formula & space group & case & lab value & functional & result \\
\hline
tetragonal CsLi$_2$SeBr & I4mm & - & - & r2SCAN+rVV10 & distance to the next valence band 0.00 eV \\
hexagonal VMoN$_2$ & P6$_3$/mmc & - & - & r2SCAN & unscreened plasma energy of free electrons 3.71 eV; lowest plasmon 15.13 eV; sunlight absorbed by an opaque piece 46 %; daylight through a 10 nm film 30 %; mean interband ε2 from 800 to 2500 nm 32 \\
orthorhombic Co$_2$N (dicobalt nitride) & Cmmm & - & Co2N (Pnnm): density 7.66 g/cm³ (X-ray density) & r2SCAN & density 7.81 g/cm³ \\
orthorhombic CoSbTe & Pmn2$_1$ & - & - & r2SCAN & reflectance (450 nm) 53 %; reflectance (550 nm) 52 %; reflectance (633 nm) 52 %; reflectance (650 nm) 52 % \\
Heusler YCu$_2$In(110) & - & terminated by YCu$_2$In over YCu$_2$In & - & r2SCAN & outer atoms move out from slab middle (Y) 0.16 Å; outer atoms move out from slab middle (Cu) -0.09 Å; outer atoms move out from slab middle (In) -0.04 Å \\
monoclinic RuAsSe & P2$_1$/c & - & - & PET-OMAD-S (machine-learned potential) & energy of formation -0.46 eV per atom \\
Pt3Ni2CuAl6 & Cmmm & - & - & PET-OMat-S (machine-learned potential) & volume 13.7 Å³ per atom \\
tetragonal TiMoSb$_3$ & P$\bar{4}$c2 & - & - & r2SCAN, with independent particles & film's extinction coefficient k at 193 nm 2.70; film's refractive index n at 193 nm 1.25; thickness for an optical density of 3 at 193 nm 40 nm \\
Rb3Pb2SnCl9 & P-3m1 & - & - & r2SCAN+rVV10 & mean Bader charge (Rb) 0.91 e; mean Bader charge (Pb) 1.30 e; mean Bader charge (Sn) 1.37 e; mean Bader charge (Cl) -0.75 e \\
hexagonal LuPdIn & P$\bar{6}$2m & neutral Pd vacancy, Pd-rich & - & r2SCAN & defect formation energy 1.53 eV \\
Ruddlesden-Popper Ba$_2$ZrO$_4$ & - & - & - & r2SCAN & Frohlich mass (hole) 1.9 m_e; Frohlich mass (electron) 0.75 m_e \\
AlInN$_2$ (100) (Pmc2$_1$) [wurtzite (11-20)] covered by V$_2$Se$_9$ (110) (C2/c) & - & - & - & r2SCAN+rVV10 with HSE06 band edges & valence offset (film less substrate) 0.800 eV; conduction offset (film less substrate) -0.181 eV \\
orthorhombic caesium molybdate & - & - & - & r2SCAN & hole Frohlich coupling 22.2; mean longitudinal polar phonon 23 meV \\
hexagonal AlTe (aluminum monotelluride) & P6$_3$/mmc & - & - & DD-RSH-CAM with spin-orbit coupling & computed excess of the least direct gap over the band gap by DD-RSH-CAM 1.56 eV \\
orthorhombic Li$_2$Mg$_2$Ni$_2$IrO$_8$ & Cmm2 & - & - & r2SCAN+U & energy of formation -1.78 eV per atom \\
Cr2Ru & Fd-3m & - & - & r2SCAN & bulk modulus 274 GPa \\